[r2SCAN+rVV10] Sn₃Te [P4/mmm, tetragonal]: energy above hull = 67 meV/atom, cohesive energy = 3.30 eV/atom, states at Fermi level = 0.37 per eV per atom, unenhanced Sommerfeld coefficient = 3.52 mJ/(mol K²), density = 6.81 g/cm³, formation energy with spin-orbit coupling = -0.068 eV/atom